HSE06 run on amorphous O₀.₆La₀.₄, cobalt atom occupying a lanthanum site (remark: this method failed its lab check; a learned potential made the glass) finished: σ of ε(+1/0) − E_VBM over sites = 0.13 eV, σ of ε(0/-1) − E_VBM over sites = 0.29 eV, σ of ε(-1/-2) − E_VBM over sites = 0.39 eV